Calculated properties

With MACE-MPA-0 (machine-learned potential), we obtain for MnPd<sub>5</sub>Ni<sub>6</sub> (Pmm2) a unit-cell volume (Z = 1) of 157.9 Å³. With DFT-r2SCAN, we obtain for Sr2ScNbO6 (I4/m) a volume of the conventional unit cell (20 atoms) of 263.0 Å³. With DFT-r2SCAN, we obtain for Zr<sub>3</sub>Ir<sub>4</sub> (R-3) a conventional cell volume (hexagonal axes, 42 atoms) of 728.7 Å³. Calculations on CdSn (Pm-3m) with PET-MAD-S 1.6 (machine-learned potential) yield a cell volume V (2 atoms) of 49.14 Å³ and a volume per atom of 24.57 Å³. With DFT-PBEsol, we obtain for ScAg2Cd (Fm-3m) a volume of the conventional unit cell of 294.0 Å³ and a number of formula units Z of 4. Calculations on NaZn<sub>2</sub>Ta<sub>2</sub>F<sub>15</sub> (R-3c) with DFT-r2SCAN yield a cell volume (hexagonal axes, Z = 6) of 1728 Å³. Calculations on NiCoScF<sub>7</sub> (P2<sub>1</sub>/c) with r2SCAN+U yield a conventional cell volume of 977.6 Å³ and a number of formula units Z of 8. With PET-OMAD-S (machine-learned potential), we obtain for AlPS4 (I-4) a unit cell volume of 264.1 Å³, a number of formula units Z of 2 and a volume per atom of 22.01 Å³. Calculations on CdZnS<sub>2</sub> (P3m1) with DFT-PBEsol yield a unit cell volume of 87.70 Å³ and a number of atoms in the cell of 4. Calculations on V<sub>2</sub>CuGa (Ama2) with DFT-r2SCAN yield a cell volume of 212.1 Å³ and a number of atoms in the cell of 16. With DFT-PBEsol, we obtain for HgGe<sub>2</sub>SnS<sub>4</sub> (Cmmm) a unit cell volume (16 atoms) of 329.6 Å³. With Stillinger-Weber (force field), we obtain for HgCdSe<sub>2</sub> (R3m) a volume of the conventional unit cell (hexagonal axes, 12 atoms) of 335.0 Å³ and a volume per atom of 27.91 Å³.